Simulation summary

Q: What does r2SCAN give for RhSrGeSi2 in I4mm?
A: The worst-axis ρ_0λ is 19.7 ×10⁻¹⁶ Ω m².

Q: What does HSE06 give for YTlRb2Cl6 in P2_1/c?
A: The calculated direct band gap is 5.30 eV, the calculated energy gap including spin-orbit interaction is 4.91 eV and the calculated smallest direct gap including spin–orbit coupling (SOC) is 4.93 eV.

Q: What does LDA give for Mo2W2SeTe7 in P3m1?
A: The harmonic average of the effective mass of holes over crystal directions is 1.505 m_0.

Task: estimate the SG4 result for AlZnY in P6_3/mmc ((0001)-plane biaxial strain: -3.6%) (remark: doubtful: the average over energy may be far from the value at the Fermi level itself, and can even change the other way).
Answer: N(E) within ~0.2 eV of E_F 0.565 states/eV per atom

Q: What does r2SCAN give for AgPd5Fe4 in P4/mmm?
A: The net magnetization is 1.4 Bohr magnetons per atom.

Q: What does r2SCAN+rVV10 give for Sn3PSe2 in I4/mmm?
A: The reflectivity (450 nm) is 65 %, the reflectivity (550 nm) is 68 %, the reflectivity (633 nm) is 63 % and the reflectivity (650 nm) is 62 %.

Q: What does r2SCAN give for Sn4RuMg in I4/mcm?
A: The wavelength of the reflectance dip is 440 nm and the minimum reflectance of the dip is 55 %.

Q: What does r2SCAN+rVV10 give for C6H10Cl4CuN8 in P21/c?
A: The depth of the opposite-spin VBM below the overall VBM is 0.38 eV and the spin splitting between the conduction band edges is 2.15 eV.

Q: What does r2SCAN give for Sr2Mg3Ag2 in C2/m?
A: The reflectivity (450 nm) is 68 %, the reflectivity (550 nm) is 70 %, the reflectivity (633 nm) is 71 % and the reflectivity (650 nm) is 71 %.

Q: What does r2SCAN+rVV10 give for monolayer GeS on Ag(100)?
A: The ideal work of separation (unrelaxed) is 0.897 J/m^2, the interlayer distance is 2.539 Å, the contact work function is 4.306 eV and the vacuum level shift on adding the 2D layer is -0.218 eV.

Q: What does r2SCAN give for La2GeTaN5 in Cmc2_1?
A: The electron density-of-states effective mass is 0.55 m_0, the conduction band effective density of states N_c at 300 K is 1e+19 per cm³, the energy offset of the second conduction band from the first is 0.93 eV, the hole mass is 1.5 m_0, the hole DOS mass m_dh is 3.0 m_0 and the effective density of states at the valence band edge at 300 K is 1.3e+20 per cm³.

Q: What does r2SCAN+rVV10 give for Mg5TeSe4 in I-4m2 (300 K)?
A: The frequency at 50% cumulative lattice thermal conductivity for 100 nm grains is 66 cm-1 and the frequency at 90% cumulative lattice thermal conductivity for 100 nm grains is 114 cm-1.

Q: What does r2SCAN+rVV10 give for a film of tetragonal MgSiAs2(110) on tetragonal AgGaSe2(110), fit 2?
A: The interfacial work of separation is 0.76 J/m^2, the minimum distance across the interface is 2.36 Å and the interface dipole energy is -0.19 eV.

Q: What does r2SCAN give for a neutral Ni-on-Au antisite in Ni3Au2CuSn6 in P-31m (36-atom cell)?
A: The avg. 1NN radial relaxation around the defect (+ outward, − inward) is -0.122 Å and the greatest distance moved by any host atom is 0.154 Å.

Task: estimate the r2SCAN+U result for FeAl2TeO8 in Cmmm (at 300 K).
Answer: κ_L along a in a single 100 nm grain 21 W/m-K, intragrain lattice thermal conductivity along b for a grain size of 100 nm 12 W/m-K and c-axis lattice thermal conductivity of a single 100 nm grain 28 W/m-K

Q: What does r2SCAN give for MoLi6N4 in P4_2/nmc (600 K)?
A: The lattice thermal conductivity is 4.8 W/m-K, the κ_lat without phonon-isotope scattering is 4.9 W/m-K, the lattice thermal conductivity at a grain size of 100 nm is 3.9 W/m-K, the thermal diffusivity of the lattice is 1.3 mm²/s, the isochoric volumetric heat capacity is 3.83 MJ/(m³ K) and the heat-capacity-weighted phonon–phonon linewidth in per cent of frequency is 3.8.